Compound	Space group	Case	Method	Remark	Result
AuAl	P2$_1$/m	-	r²SCAN-L	-	density of electronic states g(E) within roughly 0.4 eV on either side of the Fermi level 0.232 states/eV per atom
sanbornite (BaSi$_2$O$_5$)	-	-	r²SCAN+rVV10	-	calculated E$_g$ 5.43 eV
CuAl$_3$	Pnma	-	r2SCAN meta-GGA	-	E$_f$ -0.08 eV per atom
TlScSe2	R-3m	-	r2SCAN meta-GGA	-	net magnetic moment μ 0.00 μ_B/atom
CuRuO$_3$F	P$\bar{1}$	-	r2SCAN meta-GGA	-	elastic constant C$_{24}$ 24.0 GPa; elastic constant C$_{25}$ -9.4 GPa; elastic constant C$_{26}$ -50.9 GPa; elastic constant C$_{34}$ 42.0 GPa; elastic constant C$_{35}$ 23.0 GPa; elastic constant C$_{36}$ -2.8 GPa
Ba$_2$Au$_2$SbAs	P$\bar{6}$m2	-	r²SCAN+rVV10	-	shortest Au–As distance 2.70 Å; shortest Au–Sb distance 2.70 Å; shortest Ba–Au distance 3.48 Å
Li$_2$La$_3$Pb$_4$	C2/m	-	r2SCAN meta-GGA	-	bare plasma frequency ω$_{pl}$ 2.28 eV; rms Fermi velocity ⟨v_F²⟩^(1/2) 3.60 ×10⁵ m/s; ρ·λ 36.8 ×10⁻¹⁶ Ω m²; smallest principal plasma frequency 1.97 eV; ω$_p$,max 2.55 eV; resistivity × MFP along the best axis 31.7 ×10⁻¹⁶ Ω m²
Sr$_3$In$_2$P$_4$	Pnnm	-	r²SCAN+rVV10	-	B$_0$ 49 GPa
Sn2PbGe2STe4	P1	-	HSE06 hybrid DFT	-	photon energy at which the absorption coefficient reaches 10 μm⁻¹ 1.351 eV; 589 nm reflectivity 58.55 %; n at 589 nm 5.198; extinction coefficient κ (λ = 589 nm) 3.428; n at 193 nm 1.169; extinction coefficient κ (λ = 193 nm) 1.784
Mo$_2$SiGe	Pmmm	-	r2SCAN meta-GGA	-	density of electronic states g(E) within roughly 0.2 eV on either side of the Fermi level 0.760 states/eV per atom; avg. Fermi velocity v$_F$ 5.535 10⁵ m/s; direction-averaged ω$_p$ 7.549 eV; mean ρ$_0$ × λ over crystal directions 5.887 10⁻¹⁶ Ω m²
Cs$_4$Na$_2$La$_2$H$_3$F$_9$	Pm$\bar{3}$m	(111) facet	r2SCAN meta-GGA	may be polar	E$_{surf}$ 0.48 J m⁻²
Cs2NaLaH6	Fm-3m	-	PBEsol, at the ground state's structure	-	Ce(III) 5d level depth below E$_C$ (est.) 0.51 eV